At the r2SCAN level, Sr$_{2}$GaSn$_{3}$ [Cm, #8] shows a partial DOS of Sr 4d states at E$_{F}$ per eV and Sr atom of 0.31, a partial DOS of Ga 4s states at E$_{F}$ per eV and Ga atom of 0.028, a partial DOS of Ga 4p states at E$_{F}$ per eV and Ga atom of 0.088, a partial DOS of Sn 5s states at E$_{F}$ per eV and Sn atom of 0.048 and a partial DOS of Sn 5p states at E$_{F}$ per eV and Sn atom of 0.39.

According to r2SCAN, Sr$_{3}$Bi$_{2}$V$_{3}$O$_{14}$ [P$\bar{1}$, #2] has a partial DOS of Sr 4d states at E$_{F}$ per eV and Sr atom of 0.013, a partial DOS of Bi 6s states at E$_{F}$ per eV and Bi atom of 0.42, a partial DOS of Bi 6p states at E$_{F}$ per eV and Bi atom of 0.13, a partial DOS of V 3d states at E$_{F}$ per eV and V atom of 0.034 and a partial DOS of O 2p states at E$_{F}$ per eV and O atom of 0.23.

At the r2SCAN level, La$_{2}$AuAl$_{6}$Ge$_{4}$ [R$\bar{3}$m, #166] shows a partial DOS of La 5d states at E$_{F}$ per eV and La atom of 0.63, a partial DOS of La 4f states at E$_{F}$ per eV and La atom of 0.084, a partial DOS of Au 5d states at E$_{F}$ per eV and Au atom of 0.023, a partial DOS of Al 3p states at E$_{F}$ per eV and Al atom of 0.11, a partial DOS of Ge 4s states at E$_{F}$ per eV and Ge atom of 0.023 and a partial DOS of Ge 4p states at E$_{F}$ per eV and Ge atom of 0.13.

According to r2SCAN, YHfCu$_{2}$ [P4/mmm, #123] has a partial DOS of Y 4d states at E$_{F}$ per eV and Y atom of 0.88, a partial DOS of Hf 5d states at E$_{F}$ per eV and Hf atom of 1.31 and a partial DOS of Cu 3d states at E$_{F}$ per eV and Cu atom of 0.15.

At the r2SCAN level, LaY2Pd [Pnma] shows a partial DOS of La 5d states at E$_{F}$ per eV and La atom of 0.84, a partial DOS of La 4f states at E$_{F}$ per eV and La atom of 0.083, a partial DOS of Y 4d states at E$_{F}$ per eV and Y atom of 0.71 and a partial DOS of Pd 4d states at E$_{F}$ per eV and Pd atom of 0.079.

At the r2SCAN level, LiIrPt$_{2}$ [Cmmm, #65] shows a partial DOS of Ir 5d states at E$_{F}$ per eV and Ir atom of 0.84 and a partial DOS of Pt 5d states at E$_{F}$ per eV and Pt atom of 0.46.

At the r2SCAN level, Au$_{7}$Zn$_{3}$Ga [C2/m, #12] shows a partial DOS of Au 5d states at E$_{F}$ per eV and Au atom of 0.061, a partial DOS of Zn 3d states at E$_{F}$ per eV and Zn atom of 0.008, a partial DOS of Ga 4s states at E$_{F}$ per eV and Ga atom of 0.083 and a partial DOS of Ga 4p states at E$_{F}$ per eV and Ga atom of 0.36.

At the r2SCAN level, ScNiAuIn [F-43m] shows a partial DOS of Sc 3d states at E$_{F}$ per eV and Sc atom of 0.71, a partial DOS of Ni 3d states at E$_{F}$ per eV and Ni atom of 0.69, a partial DOS of Au 5d states at E$_{F}$ per eV and Au atom of 0.11, a partial DOS of In 5s states at E$_{F}$ per eV and In atom of 0.039 and a partial DOS of In 5p states at E$_{F}$ per eV and In atom of 0.42.

According to r2SCAN, Sr$_{2}$Ca$_{3}$Mg$_{3}$ [Immm, #71] has a partial DOS of Sr 4d states at E$_{F}$ per eV and Sr atom of 0.85 and a partial DOS of Ca 3d states at E$_{F}$ per eV and Ca atom of 0.68.

According to r2SCAN, LaMg$_{2}$PtSn [I4mm, #107] has a partial DOS of La 5d states at E$_{F}$ per eV and La atom of 0.66, a partial DOS of La 4f states at E$_{F}$ per eV and La atom of 0.077, a partial DOS of Pt 5d states at E$_{F}$ per eV and Pt atom of 0.18, a partial DOS of Sn 5s states at E$_{F}$ per eV and Sn atom of 0.027 and a partial DOS of Sn 5p states at E$_{F}$ per eV and Sn atom of 0.48.

According to r2SCAN, NbNiP$_{2}$ [Pnma, #62] has a partial DOS of Nb 4d states at E$_{F}$ per eV and Nb atom of 0.45, a partial DOS of Ni 3d states at E$_{F}$ per eV and Ni atom of 0.37 and a partial DOS of P 3p states at E$_{F}$ per eV and P atom of 0.17.

At the r2SCAN+rVV10 level, RbRh$_{2}$BiSb [I4mm, #107] shows a partial DOS of Rh 4d states at E$_{F}$ per eV and Rh atom of 0.34, a partial DOS of Bi 6s states at E$_{F}$ per eV and Bi atom of 0.013, a partial DOS of Bi 6p states at E$_{F}$ per eV and Bi atom of 0.41, a partial DOS of Sb 5s states at E$_{F}$ per eV and Sb atom of 0.014 and a partial DOS of Sb 5p states at E$_{F}$ per eV and Sb atom of 0.36.

At the r2SCAN level, Sc$_{6}$Co$_{2}$Ga [Immm, #71] shows a partial DOS of Sc 3d states at E$_{F}$ per eV and Sc atom of 0.82, a partial DOS of Co 3d states at E$_{F}$ per eV and Co atom of 0.48, a partial DOS of Ga 4s states at E$_{F}$ per eV and Ga atom of 0.017 and a partial DOS of Ga 4p states at E$_{F}$ per eV and Ga atom of 0.19.

According to r2SCAN, BiCoSe$_{2}$ [R$\bar{3}$m, #166] has a partial DOS of Bi 6s states at E$_{F}$ per eV and Bi atom of 0.029, a partial DOS of Bi 6p states at E$_{F}$ per eV and Bi atom of 0.39, a partial DOS of Co 3d states at E$_{F}$ per eV and Co atom of 0.070 and a partial DOS of Se 4p states at E$_{F}$ per eV and Se atom of 0.061.

At the r2SCAN level, Sr$_{3}$Ni$_{6}$Sb$_{4}$P$_{2}$ [Immm, #71] shows a partial DOS of Sr 4d states at E$_{F}$ per eV and Sr atom of 0.40, a partial DOS of Ni 3d states at E$_{F}$ per eV and Ni atom of 0.79, a partial DOS of Sb 5s states at E$_{F}$ per eV and Sb atom of 0.048, a partial DOS of Sb 5p states at E$_{F}$ per eV and Sb atom of 0.52 and a partial DOS of P 3p states at E$_{F}$ per eV and P atom of 0.32.

At the r2SCAN level, CuAu5Si [P4/mmm] shows a partial DOS of Cu 3d states at E$_{F}$ per eV and Cu atom of 0.081, a partial DOS of Au 5d states at E$_{F}$ per eV and Au atom of 0.096 and a partial DOS of Si 3p states at E$_{F}$ per eV and Si atom of 0.37.

At the r2SCAN level, Lu$_{5}$Pd$_{2}$In$_{4}$ [Pbam, #55] shows a partial DOS of Lu 5d states at E$_{F}$ per eV and Lu atom of 0.64, a partial DOS of Lu 4f states at E$_{F}$ per eV and Lu atom of 0.002, a partial DOS of Pd 4d states at E$_{F}$ per eV and Pd atom of 0.11, a partial DOS of In 5s states at E$_{F}$ per eV and In atom of 0.033 and a partial DOS of In 5p states at E$_{F}$ per eV and In atom of 0.34.

At the r2SCAN level, La$_{2}$Ge$_{2}$Si [C2/m, #12] shows a partial DOS of La 5d states at E$_{F}$ per eV and La atom of 0.50, a partial DOS of La 4f states at E$_{F}$ per eV and La atom of 0.10, a partial DOS of Ge 4s states at E$_{F}$ per eV and Ge atom of 0.051, a partial DOS of Ge 4p states at E$_{F}$ per eV and Ge atom of 0.25 and a partial DOS of Si 3p states at E$_{F}$ per eV and Si atom of 0.23.

According to r2SCAN, IrZn2Si [P63/mmc] has a partial DOS of Ir 5d states at E$_{F}$ per eV and Ir atom of 0.20, a partial DOS of Zn 3d states at E$_{F}$ per eV and Zn atom of 0.007 and a partial DOS of Si 3p states at E$_{F}$ per eV and Si atom of 0.24.

At the r2SCAN level, Cu$_{2}$ZrTeSeS [C2/m, #12] shows a partial DOS of Cu 3d states at E$_{F}$ per eV and Cu atom of 0.016, a partial DOS of Zr 4d states at E$_{F}$ per eV and Zr atom of 0.14, a partial DOS of Te 5s states at E$_{F}$ per eV and Te atom of 0.001, a partial DOS of Te 5p states at E$_{F}$ per eV and Te atom of 0.056, a partial DOS of Se 4p states at E$_{F}$ per eV and Se atom of 0.013 and a partial DOS of S 3p states at E$_{F}$ per eV and S atom of 0.006.

At the r2SCAN level, Ag$_{5}$Zn$_{2}$Al$_{5}$ [C2/m, #12] shows a partial DOS of Ag 4d states at E$_{F}$ per eV and Ag atom of 0.050, a partial DOS of Zn 3d states at E$_{F}$ per eV and Zn atom of 0.007 and a partial DOS of Al 3p states at E$_{F}$ per eV and Al atom of 0.25.

According to r2SCAN, Zr$_{2}$InGa$_{2}$ [P4/mbm, #127] has a partial DOS of Zr 4d states at E$_{F}$ per eV and Zr atom of 0.64, a partial DOS of In 5s states at E$_{F}$ per eV and In atom of 0.027, a partial DOS of In 5p states at E$_{F}$ per eV and In atom of 0.084, a partial DOS of Ga 4s states at E$_{F}$ per eV and Ga atom of 0.004 and a partial DOS of Ga 4p states at E$_{F}$ per eV and Ga atom of 0.089.

According to r2SCAN, CaCuGa$_{6}$ [P4/mmm, #123] has a partial DOS of Ca 3d states at E$_{F}$ per eV and Ca atom of 0.21, a partial DOS of Cu 3d states at E$_{F}$ per eV and Cu atom of 0.048, a partial DOS of Ga 4s states at E$_{F}$ per eV and Ga atom of 0.049 and a partial DOS of Ga 4p states at E$_{F}$ per eV and Ga atom of 0.18.

According to r2SCAN, YbPdZn [Pnma] has a partial DOS of Yb 5d states at E$_{F}$ per eV and Yb atom of 0.50, a partial DOS of Yb 4f states at E$_{F}$ per eV and Yb atom of 0.89, a partial DOS of Pd 4d states at E$_{F}$ per eV and Pd atom of 0.13 and a partial DOS of Zn 3d states at E$_{F}$ per eV and Zn atom of 0.006.

At the r2SCAN level, Nb5Ge [Cmmm] shows a partial DOS of Nb 4d states at E$_{F}$ per eV and Nb atom of 0.68, a partial DOS of Ge 4s states at E$_{F}$ per eV and Ge atom of 0.026 and a partial DOS of Ge 4p states at E$_{F}$ per eV and Ge atom of 0.29.

At the r2SCAN level, La$_{12}$Ni$_{5}$Ga [Immm, #71] shows a partial DOS of La 5d states at E$_{F}$ per eV and La atom of 0.88, a partial DOS of La 4f states at E$_{F}$ per eV and La atom of 0.095, a partial DOS of Ni 3d states at E$_{F}$ per eV and Ni atom of 0.24, a partial DOS of Ga 4s states at E$_{F}$ per eV and Ga atom of 0.050 and a partial DOS of Ga 4p states at E$_{F}$ per eV and Ga atom of 0.47.

At the r2SCAN level, Pt$_{2}$GaSn [Pnma, #62] shows a partial DOS of Pt 5d states at E$_{F}$ per eV and Pt atom of 0.22, a partial DOS of Ga 4s states at E$_{F}$ per eV and Ga atom of 0.077, a partial DOS of Ga 4p states at E$_{F}$ per eV and Ga atom of 0.28, a partial DOS of Sn 5s states at E$_{F}$ per eV and Sn atom of 0.063 and a partial DOS of Sn 5p states at E$_{F}$ per eV and Sn atom of 0.44.

At the r2SCAN+rVV10 level, AgTeSe [R3m] shows a partial DOS of Ag 4d states at E$_{F}$ per eV and Ag atom of 0.15, a partial DOS of Te 5s states at E$_{F}$ per eV and Te atom of 0.011, a partial DOS of Te 5p states at E$_{F}$ per eV and Te atom of 0.74 and a partial DOS of Se 4p states at E$_{F}$ per eV and Se atom of 0.41.

At the r2SCAN level, Sr$_{4}$LaAg$_{5}$ [P4/mmm, #123] shows a partial DOS of Sr 4d states at E$_{F}$ per eV and Sr atom of 1.09, a partial DOS of La 5d states at E$_{F}$ per eV and La atom of 1.34, a partial DOS of La 4f states at E$_{F}$ per eV and La atom of 0.16 and a partial DOS of Ag 4d states at E$_{F}$ per eV and Ag atom of 0.047.

At the r2SCAN level, Hf$_{2}$TiAlC [P4/mmm, #123] shows a partial DOS of Hf 5d states at E$_{F}$ per eV and Hf atom of 0.71, a partial DOS of Ti 3d states at E$_{F}$ per eV and Ti atom of 1.04, a partial DOS of Al 3p states at E$_{F}$ per eV and Al atom of 0.084 and a partial DOS of C 2p states at E$_{F}$ per eV and C atom of 0.088.

According to r2SCAN, Co$_{2}$AlB$_{2}$ [P4/mbm, #127] has a partial DOS of Co 3d states at E$_{F}$ per eV and Co atom of 0.59, a partial DOS of Al 3p states at E$_{F}$ per eV and Al atom of 0.093 and a partial DOS of B 2p states at E$_{F}$ per eV and B atom of 0.13.

At the r2SCAN level, Mg$_{2}$NiAu$_{8}$ [Immm, #71] shows a partial DOS of Ni 3d states at E$_{F}$ per eV and Ni atom of 1.16 and a partial DOS of Au 5d states at E$_{F}$ per eV and Au atom of 0.075.